DFT results

At the HSE06 with spin–orbit coupling level, triclinic CsS4Sb2 in No. 2 shows an intrinsic conductivity normalised by the relaxation time τ at 900 K of 5.1e-05 ×10¹⁸ per Ω m s. According to PET-OMAD-S (machine-learned potential), cubic Sb4SnY3 in No. 221 has an enthalpy of formation of -0.84 eV atom⁻¹. At the PBE0 level, a Ga antisite on the Zn site paired with a W-for-In substitution in monoclinic IGZO (InGaZnO4) in No. 10 (alloy in an ordered configuration) shows a (3+/2+) defect level above the top of the valence band of 2.71 eV. According to r2SCAN+rVV10, amorphous 52.2SiO2·18.5B2O3·20.4CaO·8.9Y2O3 (remark: a learned potential made the glass; this method failed its lab check; its conductivities tend to be low) has a thermal conductivity (Allen-Feldman, 600 K) of 0.837 W/mK. According to r2SCAN+U, Ba2CrTaO6 in P63/mmc has a one-dimensional rms displacement of Ba atoms at 0 K of 0.035 Å, a one-dimensional rms displacement of Cr atoms at 0 K of 0.036 Å, a one-dimensional rms displacement of Ta atoms at 0 K of 0.025 Å and a one-dimensional rms displacement of O atoms at 0 K of 0.056 Å. At the r²SCAN level, monoclinic Al2IrLa8 in No. 12 shows an enthalpy of formation of -0.35 eV atom⁻¹. At the r2SCAN with HSE06 band edges level, C on P's site in BeSnP2 in I-42d (in the growth that favours it most) shows a defect formation enthalpy with the Fermi energy at midgap of 2.25 eV. At the r2SCAN-L level, monoclinic AsPSb2Sc4 in No. 10 shows a theoretical energy gap of 0.00 eV. According to r2SCAN+U, tetragonal CoCs2F4 in No. 139 has a convex hull distance ΔE_hull of 0.0 meV atom⁻¹ and a ρ_calc of 5.04 g/cm^3. At the r2SCAN+rVV10 level, Fr2LiHoBr6 in Fm-3m shows a shortest Li–Br distance of 2.74 Å, a shortest Ho–Br distance of 2.76 Å and a shortest Fr–Br distance of 3.89 Å. According to r²SCAN, monoclinic N2OZr8 in No. 12 has a shortest Zr–N distance of 2.18 Å and a shortest Zr–O distance of 2.23 Å. At the r²SCAN level, Zr6FeAl2 in P-62m shows a principal component of the electric field gradient at the iron site of 7.30 ×10²¹ V/m², a η_Q(Fe) of 0.01, a principal component of the electric field gradient at the aluminum site of 3.04 ×10²¹ V/m², a η_Q(Al) of 0.01, a size of the Al NMR quadrupolar coupling C_Q of 10.8 MHz and a highest ν_NQR(Al) of 3.24 MHz. At the r²SCAN level, orthorhombic AlCaGa3Ir in No. 51 shows a Ca 3d partial density of states at the Fermi level per eV per Ca atom of 0.16, an Ir 5d partial density of states at the Fermi level per eV per Ir atom of 0.20, a Ga 4s partial density of states at the Fermi level per eV per Ga atom of 0.025, a Ga 4p partial density of states at the Fermi level per eV per Ga atom of 0.19 and an Al 3p partial density of states at the Fermi level per eV per Al atom of 0.16. At the r²SCAN level, monoclinic KLiO2Zn in No. 12 shows a density-of-states mass of conduction electrons of 0.41 m_e, a conduction band effective density of states N_c at room temperature of 6.5e+18 cm⁻³, an E_CB2 − E_CB1 of 2.09 eV, a hole effective mass m_p* of 2.3 m_e, a hole density-of-states effective mass of 3.3 m_e and an effective density of states for holes at room temperature of 1.5e+20 cm⁻³. According to r2SCAN+rVV10, RuBr3 in P63/mcm has a CIELAB lightness of 59, an a* of -1, a b* coordinate in CIELAB colour space of -2 and a chroma C* of 2. At the r²SCAN level, monoclinic Au4Cu4In in No. 8 shows a D(E) averaged from about 0.4 eV below to about 0.4 eV above E_F of 0.277 states/eV per atom. At the GGA-PBEsol level, Al2NP in P3m1 (-0.5% biaxial strain in the (0001) plane) shows a theoretical energy gap of 0.00 eV. According to r2SCAN+U, monoclinic MgNiO7P2 in No. 14 has a 46 component of the elastic stiffness tensor in Voigt notation of -21.6 GPa. At the r2SCAN+rVV10 level, a cubic HfC (100)/hexagonal Nb4AlC3 (0001) stack shows an interfacial work of separation of 3.37 J/m^2, a shortest film–substrate distance of 2.37 Å and a Φ(HfC) − Φ(Nb4AlC3) of -0.43 eV. According to r2SCAN+rVV10, rhombohedral KPdSb2 in No. 160 has a real part of the dielectric function at 633 nm of 2.9 and an imaginary dielectric function ε_2(633 nm) of 15. At the r²SCAN level, tetragonal BaGaPd2Sn in No. 129 (remark: metallic, and in good metals electrons carry most of the heat) shows a K/μ of 2.98, a longitudinal sound velocity v_L of 3.74 km/s, a speed of sound (transverse waves) of 1.80 km/s, an average sound velocity of 2.02 km/s, a T_Debye of 213 K and an amorphous limit of the lattice thermal conductivity of 0.51 W/mK. According to r²SCAN, tetragonal Ir5Ta4Zn in No. 123 has a bulk modulus B_0 of 272 GPa. According to r2SCAN+rVV10, tetragonal AmFI in No. 129 has an average volume per atom of 25.4 Å^3/atom. At the r²SCAN level, orthorhombic AgZn5 in No. 65 shows an average volume per atom of 14.7 Å^3/atom.